Simulation summary

formula; symmetry; method; electronic DOS in a window of about ±0.2 eV centered on the Fermi energy [states/eV per atom]
Hf₃S₄Te₂; C2/m; rev-vdW-DF2; 0.151